DFT results

At the Boltzmann equation in r2SCAN level, tetragonal H<sub>2</sub>Mg shows a wave-like tunneling fraction of the lattice thermal conductivity at 300 K from the Boltzmann transport equation with r2SCAN of 0.38 %, a r2SCAN Boltzmann-transport lattice thermal conductivity anisotropy (highest/lowest direction) at 300 K of 1.46, a lowest directional κ<sub>L</sub> at 300 K (r2SCAN, phonon BTE) of 32.58 W/(m·K), a mean relative phonon linewidth at 300 K (BTE, r2SCAN) of 0.92 % and a κ<sub>l</sub>,avg at T = 300 K (r²SCAN) of 37.6 W/(m·K).
At the Boltzmann equation in r2SCAN+rVV10 level, LaPtRh<sub>3</sub>SbTe<sub>3</sub>Y<sub>3</sub> in R3m shows a wave-like tunneling fraction of the lattice thermal conductivity at 300 K from the Boltzmann transport equation with r2SCAN of 4.31 %, a r2SCAN Boltzmann-transport lattice thermal conductivity anisotropy (highest/lowest direction) at 300 K of 1.86, a lowest directional κ<sub>L</sub> at 300 K (r2SCAN, phonon BTE) of 1.95 W/(m·K), a mean relative phonon linewidth at 300 K (BTE, r2SCAN) of 0.99 % and a r2SCAN BTE lattice thermal conductivity at 300 K, averaged over x, y and z of 3.07 W/(m·K).